| Formula | Space group | Case | Theory | Remark | Result |
|---|---|---|---|---|---|
| monoclinic HfO2 | P2_1/c, no. 14 | Mg at the Hf position (Mg_Hf) | PBE0 | the host may rearrange around Mg_Hf(+1) | transition level above valence band (+1/0) 0.99 eV |
| trigonal Ba2CaTe3 | P-3m1, no. 164 | Ba-site vacancy (V_Ba) | r2SCAN+rVV10 with HSE06 band edges | - | transition level above valence band (-1/-2) 0.68 eV; transition level below conduction band (-1/-2) 1.50 eV |
| LaAg3P2S8 | C2/c | As on S's site, site 8f at 0.13 0.05 0.02 | r2SCAN with HSE06 band edges | - | transition level above valence band (0/-1) 1.40 eV; transition level below conduction band (0/-1) 1.64 eV |
| tetragonal B2C2Ca | I4/mcm, no. 140 | C-on-B antisite (C_B) | DD-RSH-CAM | - | transition level above valence band (+1/0) 0.91 eV; transition level below conduction band (+1/0) 0.03 eV |
| BaNiO2 | Cmcm | C on O's site | HSE06 | further charges may be stable | transition level above valence band (0/-1) 1.34 eV; transition level below conduction band (0/-1) 1.34 eV |
| orthorhombic BaCuS3Sc | Cmcm, no. 63 | Sc-on-Cu antisite (Sc_Cu) | r2SCAN with HSE06 band edges | further charges may be stable | transition level above valence band (+2/+1) 1.64 eV; transition level below conduction band (+2/+1) 0.13 eV; transition level above valence band (+1/0) 1.74 eV; transition level below conduction band (+1/0) 0.03 eV |
| Pb2Ti3O8 | C2/m | Tl on Pb's site | r2SCAN+rVV10 with HSE06 band edges | - | transition level above valence band (+1/-1) 0.81 eV; transition level below conduction band (+1/-1) 2.01 eV |
| orthorhombic AsCa3N | - | As-site vacancy (V_As) | r2SCAN with HSE06 band edges | further charges may be stable | transition level above valence band (+2/+1) 0.49 eV; transition level below conduction band (+2/+1) 1.21 eV; transition level above valence band (+1/0) 1.69 eV; transition level below conduction band (+1/0) 0.01 eV |